Computed values

| crystal | space group | case | functional | remark | result | measured |
|---|---|---|---|---|---|---|
| chalcopyrite AgGaTe2(110)/tetragonal InGaSb2(112) [zincblende (110)] heterostructure, lattice match 2 | - | - | r²SCAN+rVV10 with HSE06 band edges | not checked against measurements | ΔEv (AgGaTe2 relative to InGaSb2) -0.54 eV; ΔEc (AgGaTe2 relative to InGaSb2) 0.41 eV | - |
| monoclinic B2O4Pt | C2/c | - | SevenNet-l3i5 (machine-learned potential) | - | heat of formation -1.60 eV atom⁻¹ | - |
| monoclinic Br6Cu2MnTl2 | C2/m | - | r²SCAN+U+rVV10 | - | separation of the two highest valence bands in the VBM spin channel 0.04 eV | - |
| cubic Ca2HgPb | Fm-3m | - | DFT-LDA | - | min. optical phonon freq. at Γ (imag. as negative) 60.35 cm^-1 | - |
| rhombohedral Ag4S8Sb3 | R-3m | - | r2SCAN meta-GGA | - | mean Bader basin volume V_Bader of Ag 20.0 Å3; mean Bader basin volume V_Bader of Sb 18.3 Å3; mean Bader basin volume V_Bader of S 25.4 Å3 | - |
| tetragonal Ag2BaSe4Si | I-42m | valence-band holes | HSE06 + SOC | - | peak τ-scaled power factor σS²/τ at 600 K under the constraint abs(S) ≥ 100 μV K⁻¹ 7.4 ×10¹⁰ W/(m K² s); peak τ-scaled power factor σS²/τ at 900 K under the constraint abs(S) ≥ 100 μV K⁻¹ 14 ×10¹⁰ W/(m K² s) | - |
| mückeite (BiCuNiS3) | - | - | r2SCAN meta-GGA | - | effective mass of electrons 0.69 mₑ | - |
| tetragonal Mg3S4Sn | P4/mmm | strained +5.4% in shear between [100] and [001] | HSE06 hybrid DFT | - | calculated electronic band gap 0.00 eV | - |
| Cu6TiGeS8 | F-43m | - | r2SCAN meta-GGA | - | elastic stiffness C11 104 GPa; elastic stiffness C12 76.9 GPa; elastic stiffness C44 32.3 GPa | - |
| monoclinic As2O7Rb2Sr | C2/c | - | r2SCAN meta-GGA | - | distance to the convex hull 0.0 meV per atom; atomisation energy per atom 4.46 eV atom⁻¹; ρ 4.09 g/cm3 | - |
| BN | F-43m | Co substituting for B, 3.7% Co | HSE06 hybrid DFT | - | calculated energy gap between occupied and unoccupied states 0.000 eV; total magnetic moment per cell 2 μ_B; maximum local spin moment 1.850 μ_B | - |
| rhombohedral CHfZr2 | R-3m | - | the Boltzmann equation for a metal (on r²SCAN's electron-phonon coupling, with PBEsol's spin-orbit correction) | - | electron λ_mfp (300 K, r2SCAN, any SOC correction applied) 4.5 nm; phonon-limited electrical resistivity at room temperature 49.56 μΩ cm; r2SCAN square-wire resistivity ρ (w = 8 nm, T = 300 K, any SOC correction included) 58.9 μΩ cm; Drude relaxation time at room temperature (r2SCAN, with any spin-orbit correction) 9.3 fs; r2SCAN electrical resistivity anisotropy ratio (max/min, including any SOC correction) 1.45; phonon-limited resistivity at room temperature along the most conductive direction (r2SCAN, with any spin-orbit correction) 39.32 μΩ cm | - |
| a-HfO2–MnSi3 interface | - | - | r2SCAN meta-GGA | a learned potential made the glass; this method failed a lab check: effective work function on HfO₂ | WF_eff 3.854 eV | - |
| tetragonal ZrO2 (zirconium(IV) oxide) | P42/nmc | under uniaxial strain of +2% in the [001] direction, other dimensions fixed | HSE06+BSE | - | Eb^exc of the direct-exciton ground state 0.382 eV; spectral position of the lowest-energy bright exciton 5.459 eV; RI at 589 nm (incl. excitons) 2.331 | ZrO2 (tetragonal, P42/nmc): refractive index = 2.05 (film, visible region, approximate) |
| η′-Cu6Sn5(100) on top of tetragonal RuIn3(101) | - | - | r²SCAN+rVV10 | - | shortest interfacial contact distance 2.51 Å; dipole-induced potential shift at the interface 0.68 eV | - |
| orthorhombic NNbO3Sr2(001) | Cmcm | outermost layer a half-occupied layer of ON, subsurface Sr2NbO2, from the bulk band edges | r2SCAN meta-GGA | - | surface electron affinity (EA) 3.96 eV | - |